First-principles data

[PET-OMat-S (machine-learned potential)] tetragonal Hf5MnCo4 [P4/mmm]: volume of the unit cell (Z = 1) = 157.0 Å³, volume per atom = 15.70 Å³
[r2SCAN] cubic CaMgAg4 [F-43m]: volume of the unit cell = 492.6 Å³, number of atoms in the cell = 24
[r2SCAN] monoclinic Be2GeSiBN5 [C2]: volume of the unit cell (40 atoms) = 325.2 Å³
[AM05] BaSrGa [F-43m]: volume of the unit cell = 490.0 Å³, number of atoms in the cell = 12